DFT results

compound	symmetry	system	method	remark	result
beta-Ta2N	-	-	r2SCAN	-	λe-ph 0.40; proportion of the total e-ph coupling strength λ carried by the three lowest-lying branches 39 %; superconducting transition temperature 0.34 K; anisotropic superconducting transition temperature 0.41 K; Tc (McMillan) 0.37 K; Tc (Allen-Dynes) 0.38 K
SrPd4Sn2	I4/mcm	-	r2SCAN	-	unscreened free-electron (Drude) plasma energy 4.24 eV; lowest principal unscreened plasma frequency 3.78 eV; energy of the lowest-lying plasmon 9.27 eV; LSPR quality factor −ε′/ε″ (λ = 633 nm) 0.50; solar absorptance at zero transmittance 40 %; visible light transmittance of a 10 nm film 44 %
ScBrI2	C2/m	under 3 GPa	rVV10	-	mean atomic volume 31.6 Å^3/atom
Y3Ge4 (yttrium germanide)	Cmcm	(114) surface plane	r2SCAN	-	specific surface energy 1.05 J m⁻²
MgCu2(110) [Fd-3m]/BaSnO3(100) [Pm-3m] stack, coincidence cell 3	-	-	r2SCAN+rVV10	this method failed a lab check: work of separation	interface separation energy 2.34 J m⁻²
C11H5N3O4	P-1	-	HSE06	-	calculated energy band gap 2.37 eV
CaLa2Ni2 intermetallic	P2/m	-	PBEsol	-	N(E) within ~0.4 eV of EF 0.887 states/eV per atom
MgNi2Sb (magnesium nickel antimonide)	Fm-3m	-	r2SCAN	-	C11 157 GPa; C12 114 GPa; C44 75.7 GPa
LiBiZnO4 (lithium bismuth zinc oxide)	Imma	-	r2SCAN	-	mean atoms-in-molecules (AIM) basin volume for Li 3.5 Å³; mean atoms-in-molecules (AIM) basin volume for Bi 12.7 Å³; mean atoms-in-molecules (AIM) basin volume for Zn 8.9 Å³; mean atoms-in-molecules (AIM) basin volume for O 15.2 Å³
Cr2PtN (chromium platinum nitride)	Pmmn	-	r2SCAN + spin-orbit coupling	-	Pt orbital moment for magnetization along the b axis 0.034 Bohr magnetons
BaCr2O4 (barium chromium oxide)	Pmmn	-	r2SCAN+U	-	average linear thermal expansion coefficient at 1000 K 8.4 ppm/°C; average linear thermal expansion coefficient at 1300 K 8.5 ppm/°C
NiSi64	P-43m	-	r2SCAN	-	electron effective mass 0.38 m_e